{"formula": "CaEu2Ag3Pb3", "sg": "P-6m2, no. 187", "xc": "r2SCAN", "average volume per atom [Å³ per atom]": 26.7}
{"formula": "Zn2Sn2AsP3", "sg": "C2, no. 5", "xc": "r2SCAN", "index of refraction (polarization at polar angle 12° from z, azimuth 0° from x)": 3.322, "n (E ∥ b)": 3.341, "index of refraction (polarization at polar angle 78° from z, azimuth 180° from x)": 3.367}
{"formula": "HfTi3Mo4C8", "sg": "P-1, no. 2", "case": "C-site Si (Si_C) (site 2 of 3), substituted fraction x = 1/24", "xc": "r2SCAN+SOC", "N(E) within ~0.4 eV of E_F [states/eV per atom]": 0.300}
{"formula": "Cd5S3SeTe", "sg": "Imm2, no. 44", "case": "(1 0 0) facet, 8.5 Å slab", "xc": "mBEEF", "calculated direct gap E_g,dir [eV]": 1.472}
{"formula": "Sr2Rh3Ge", "sg": "R-3m, no. 166", "xc": "r2SCAN", "shear modulus [GPa]": 44.7, "modulus of elasticity in tension [GPa]": 118, "Poisson ratio (ν)": 0.32, "calculated density [g/cm³]": 8.11, "bulk modulus [GPa]": 108, "universal elastic anisotropy index": 0.50}
{"formula": "DyRe2", "sg": "P63/mmc", "xc": "r2SCAN", "Dy 5d partial density of states at the Fermi level per eV per Dy atom": 0.36, "Re 5d partial density of states at the Fermi level per eV per Re atom": 0.77}
{"formula": "FrFe2Te3", "sg": "Cmcm, no. 63", "xc": "r2SCAN+rVV10", "Fe 3d electron count per atom (filled states)": 6.5, "Fe 3d-band center vs. VBM (occupied states) [eV]": -3.17, "Te 5s electron count per atom (filled states)": 1.9, "Te 5s-band center vs. VBM (occupied states) [eV]": -10.83, "Te 5p electron count per atom (filled states)": 4.7, "Te 5p-band center vs. VBM (occupied states) [eV]": -2.22}
{"formula": "Sr2MnCrO6", "sg": "P4/mmm, no. 123", "xc": "r2SCAN+U", "Bader volume averaged over Sr sites [Å³]": 14.7, "Bader volume averaged over Mn sites [Å³]": 6.5, "Bader volume averaged over Cr sites [Å³]": 6.7, "Bader volume averaged over O sites [Å³]": 11.3}
{"formula": "Ca2NiSi2", "sg": "C2/m", "xc": "r2SCAN", "shortest Ni–Si distance [Å]": 2.31, "shortest Ca–Si distance [Å]": 2.93}
{"formula": "CaTiIrAl", "sg": "P4222, no. 93", "xc": "PBEsol", "average volume per atom [Å³ per atom]": 16.8}
{"formula": "Li2Mn3SnO8", "sg": "Cmc21, no. 36", "xc": "r2SCAN+U", "spin contribution to the total magnetic moment with SOC [μB per formula unit]": 3.00}
{"formula": "6H-Ba3SrTa2O9", "xc": "r2SCAN", "Pugh's ratio B/G": 2.36, "speed of longitudinal sound waves [km/s]": 4.61, "transverse elastic wave velocity v_t [km/s]": 2.40, "average sound velocity [km/s]": 2.68, "Debye temperature [K]": 314, "theoretical minimum κ_L [W/m·K]": 0.81}
{"formula": "VGe", "sg": "P213, no. 198", "xc": "PBEsol", "average volume per atom [Å³ per atom]": 14.0}
{"formula": "Cu2ZnGeTe3S", "sg": "Cm, no. 8", "case": "electrons", "xc": "r2SCAN + SOC", "remark": "The undoped crystal's own electrons and holes change the coefficient by 10 μV/K or more up to 10¹⁹ per cm³ at 300 K, up to 10²⁰ at 600 K and up to 10²⁰ at 900 K, and the second set's often at heavier doping and lower temperature too. Those values hang on the overlap, and on giving electrons and holes the same relaxation time. r2SCAN can close a real gap. HSE06 gives these bands a gap of 0.41 eV", "maximum power factor per unit relaxation time (PF/τ) for Seebeck magnitudes ≥ 100 μV/K at 600 K [×10¹⁰ W/(m K² s)]": 9.5, "maximum power factor per unit relaxation time (PF/τ) for Seebeck magnitudes ≥ 100 μV/K at 900 K [×10¹⁰ W/(m K² s)]": 21}
{"formula": "V(100)/InN(11-20) interface", "xc": "r2SCAN+rVV10 with HSE06 band edges", "remark": "this method failed a lab check: a barrier's change between two metals on one substrate", "n-type barrier height [eV]": -0.66, "p-type barrier height [eV]": 1.34}
{"formula": "Cs2LiAu3F12", "sg": "R-3", "xc": "r2SCAN shifted to the HSE06 gap", "n(0)": 1.62, "high-frequency relative permittivity": 2.63, "refractive index at a wavelength of 589 nm": 1.64, "long-wavelength Δn": 0.090, "birefringence at 589 nm": 0.098, "ν_d": 45}